According to HSE, Sc_{Al} in a-Zr0.1818Al0.1818O0.6364 (remark: this method failed its lab check; a learned potential made the glass; the carrier often lies away from the defect) has a SD of the (+1/0) level above EV over sites of 0.17 eV and a SD of the (0/-1) level above EV over sites of 0.18 eV. According to r²SCAN, K2S2O7 in C2/c has a ratio of bulk to shear moduli (K/G) of 2.12, a longitudinal wave speed cL of 4.12 km/s, a transverse sound velocity of 2.22 km/s, a mean acoustic wave velocity of 2.48 km/s, a characteristic Debye temperature Θ of 300 K and a minimum lattice contribution to the thermal conductivity of 0.79 W/mK. At the r²SCAN level, Sr2PdCu3Sb4 in P-4m2, tetragonal shows an interband contribution to ε2 at 3 eV of 13 and an interband contribution to ε2 at 5 eV of 7.4. At the r²SCAN+SOC level, BaGeS3 in P2_1/c, monoclinic shows a r²SCAN bandgap including SOC of 2.28 eV. According to r²SCAN, La8Ag2Sn in C2/m, monoclinic has an elastic stiffness C11 of 54.3 GPa, an elastic stiffness C12 of 27.0 GPa, an elastic stiffness C13 of 33.4 GPa, an elastic stiffness C22 of 50.4 GPa, an elastic stiffness C23 of 26.9 GPa and an elastic stiffness C33 of 66.6 GPa. According to r²SCAN+U and HSE06, Sr3Mn2VO9 in P2/c, monoclinic (remark: has imaginary modes) has an electronic dielectric constant of 8.16, an optical refractive index of 2.86, a n_max − n_min of 0.585, a reflectance R (hν < Eg) of 0.232, an electronic polarizability volume of 28.8 Å³ per formula unit and a highest longitudinal-optic (LO) polar mode frequency of 793 1/cm. According to r²SCAN+D3(BJ), HgF in I4/mmm (at 2 GPa) has a minimum optical phonon frequency ω_min at the Γ point (imaginary modes negative) of 44.92 1/cm. According to r²SCAN, Hf12Te3S in P1, triclinic (biaxial ε∥ = +1.2%, (001) plane) has a volume per atom of 22 Å³/atom. According to r²SCAN+U, chromium antimonate in Cmmm, orthorhombic (at a temperature of 300 K) has a median free path ℓ of the phonons that carry heat of 93 nm, a median group velocity vg of the heat carriers of 4.2 km/s and a median phonon lifetime (heat-carrying modes) of 22 ps. According to r²SCAN, Ta3Ru4Ga in P4/mmm, tetragonal has an interband contribution to ε2 at 0.5 eV of 30, an interband contribution to ε2 at 0.75 eV of 24, an interband contribution to ε2 at 1 eV of 18, an interband contribution to ε2 at 1.25 eV of 17, an interband contribution to ε2 at 1.5 eV of 25 and an interband contribution to ε2 at 2 eV of 24. According to r²SCAN, Hg2Zn2S3Se in Pm has a unit-cell edge length a of 6.988 Å, a cell parameter along the b axis of 4.034 Å and a lattice parameter c of 7.046 Å. According to r²SCAN+rVV10, BaMgSbF in P4/nmm, tetragonal has a mean phonon frequency ⟨ω⟩ for Ba atoms of 92 1/cm, a mean phonon frequency ⟨ω⟩ for Mg atoms of 225 1/cm, a mean phonon frequency ⟨ω⟩ for Sb atoms of 105 1/cm and a mean phonon frequency ⟨ω⟩ for F atoms of 213 1/cm. According to r²SCAN, FeAlSi in P4/nmm, tetragonal has a shear modulus of elasticity of 77 GPa and a Young's modulus of elasticity of 196 GPa. At the r²SCAN-L level, Hg_{Zn} (next to 4 Ta and 8 Zn) in TaCuZn2 in P4mm, tetragonal (substitution level 1/16) shows an electronic DOS in a window of about ±0.4 eV centered on the Fermi energy of 0.411 states/eV per atom. At the r²SCAN level, ditantalum pentoxide in C2/m, monoclinic shows a unit-cell edge length a of 8.434 Å, a cell parameter along the b axis of 6.803 Å, a lattice parameter c of 5.548 Å, a density ρ of 5.995 g/cc, an average nearest-neighbor distance ⟨dNN⟩ of 1.873 Å and a cell angle beta (conventional cell) of 129.7 °. When Ta2O5 (L (β), orthorhombic, P21212) is measured, the density is 8.31 g/cm³ (11-fold superstructure cell, X-ray density). At the PET-OMat-S (machine-learned potential) level, HfZrSn in P-62m, hexagonal shows a minimum optical phonon frequency ω_min at the Γ point (imaginary modes negative) of 55.34 1/cm. At the TASK level, Ni3Ga in I4/mmm, tetragonal shows a theoretical bandgap of 0.0 eV. As measured, Ni3Ga (Cu3Au type, Pm-3m) has a band gap of 0 eV (a metal, no gap). At the r²SCAN level, Ca2AlGeP in P2_1/m, monoclinic (at a temperature of 600 K) shows a lattice thermal conductivity along the a axis of 0.84 W/mK, a lattice thermal conductivity κl in the b direction of 1.4 W/mK and a κL along c of 0.90 W/mK. At the r²SCAN+rVV10 level, Tl3PbIn3Br8 in R-3m shows a magnitude of e²qQ/h at the In site of 25.7 MHz and a highest In NQR frequency of 4.18 MHz. At the r²SCAN level, Ag2ZrF7 in C2/c, monoclinic shows a magnetic moment per atom of 0.1 Bohr magnetons per atom. According to r²SCAN+U, Na2AgNiF6 in P2_1/c, monoclinic has an enthalpy of formation of -2.3 eV per atom. According to r²SCAN, NiPd2Sn4 in R-3m, rhombohedral has a wavelength of the reflectance dip of 720 nm and a R_min at the reflectivity dip of 59 %. At the r²SCAN level, PdGeS in Pca2_1, orthorhombic (at a temperature of 600 K) shows a phonon frequency at 50% of cumulative κ_lat (grain size 100 nm) of 76 1/cm and a phonon frequency at 90% of cumulative κ_lat (grain size 100 nm) of 131 1/cm. According to HSE, tetragonal tungstia in P4/ncc, tetragonal (+3% uniaxial deformation along [110], cell otherwise fixed) (remark: doubtful) has a minimum optical phonon frequency ω_min at the Γ point (imaginary modes negative) of -316.2 1/cm. At the r²SCAN level, LiAu2BiCl6 in R-3 shows a minimum optical phonon frequency ω_min at the Γ point (imaginary modes negative) of -25.83 1/cm, a ⟨ε∞⟩ of 4.355, a static refractive index n(0) averaged over directions of 2.087 and a signed birefringence (nε − nω) of -0.249. At the r²SCAN, Reuss's bound at 300 K level, monticellite (CaMgSiO4) in Pnma shows a bulk modulus B of 104 GPa. When it is measured, the bulk modulus is 113 GPa (monticellite, 300 K). According to r²SCAN, CuBS2 in P21 has an elastic stiffness C46 of -7.0 GPa. According to r²SCAN, CaV2Ir2 in I4/mmm, tetragonal has a modulus of the V atomic spin moment with SO coupling of 0.87 μ_B. At the HSE level, Co2MnS4 in Imma, orthorhombic shows a theoretical bandgap of 0.0 eV. According to r²SCAN, Sr3Au2Al7 in R-3m, rhombohedral has a bulk modulus B of 65 GPa. According to r²SCAN+SOC, Sr3Co(CN)3 in P6_3/m, hexagonal (remark: The undoped crystal's own electrons and holes change the coefficient by 10 μV/K or more up to 10¹⁸ per cm³ at 900 K, and the second set's often at heavier doping and lower temperature too. Those values hang on the gap, and on giving electrons and holes the same relaxation time. r2SCAN usually makes a gap too narrow. HSE06 gives these bands a gap of 1.68 eV) has an undoped electrical conductivity over relaxation time at 900 K of 0.0065 ×10¹⁸ per Ω m s. At the GGA-PBEsol level, BaSrBiVO6 in R3, rhombohedral shows a minimum optical phonon frequency ω_min at the Γ point (imaginary modes negative) of 99.61 1/cm, a ⟨ε∞⟩ of 6.624 and a static refractive index n(0) averaged over directions of 2.574.